Crystal, Symmetry, Method, Result
rhombohedral bismuth, -, PET-OMat-S (machine-learned potential), "unit-cell volume (hexagonal axes, 6 atoms) 220.1 Å³; volume per atom 36.68 Å³"
ZrSi3C4, Amm2, DFT (PBEsol), unit-cell volume 188.2 Å³; number of atoms in the cell 16